Simulation summary

Compound & Symmetry & Method & Result \\
\hline
Ge3Cl8 & F-43c, #219 & PET-MAD-S 1.6+D3(BJ) (machine-learned potential) & cell volume V (176 atoms) 5280 Å³; volume per atom 30.00 Å³ \\
KYTe2 & R3m & PET-OMAD-S (machine-learned potential) & cell volume V (hexagonal axes) 413.6 Å³; number of formula units Z 3; volume per atom 34.47 Å³ \\
NbPdGe & I4/mmm, #139 & DFT-PBEsol & cell volume V 188.5 Å³; number of formula units Z 4 \\
MoGaSb & I4mm, #107 & r2SCAN+SOC & cell volume V 103.2 Å³; number of atoms in the cell 6 \\
Ag3BiS3 & R-3, #148 & r2SCAN+D4 & cell volume V (hexagonal axes) 1016 Å³; number of formula units Z 6 \\
face-centered cubic Ta & - & DFT (LDA) & cell volume V 71.38 Å³; number of atoms in the cell 4 \\
Hf3PtS3Se5 & P3m1 & rVV10 & cell volume V (12 atoms) 284.8 Å³ \\
YMgPtZn & F-43m, #216 & DFT-r2SCAN & cell volume V 305.1 Å³; number of atoms in the cell 16 \\
Ti2W3 & R-3m, #166 & DFT-PBEsol & cell volume V (hexagonal axes, 15 atoms) 234.3 Å³; volume per atom 15.62 Å³ \\
Ca4Zn2N2BiSb & Pm, #6 & DFT-r2SCAN & cell volume V 222.1 Å³; number of formula units Z 1 \\
Ti4Cu3 & I4/mmm, #139 & DFT-r2SCAN & cell volume V (14 atoms) 205.1 Å³ \\
Zn3BeO4 & Pmn21 & r2SCAN+rVV10 & cell volume V (16 atoms) 163.8 Å³ \\
V9Pt & R-3m & DFT-PBE & cell volume V (hexagonal axes, 30 atoms) 406.5 Å³ \\
ScSbTi4O11 & Cm, #8 & optPBE-vdW & cell volume V (Z = 2) 420.8 Å³ \\
FePtPdNi & Pmmm, #47 & PET-OMat-S (machine-learned potential) & cell volume V 54.36 Å³; number of formula units Z 1 \\
SnSi3 & R3m, #160 & PET-OMAD-S (machine-learned potential) & cell volume V (hexagonal axes) 279.2 Å³; number of atoms in the cell 12 \\